SrLa2Cu [P4mm]
functional: PET-OMat-S (machine-learned potential)
unit-cell volume: 132.4 Å³
number of formula units Z: 1
volume per atom: 33.09 Å³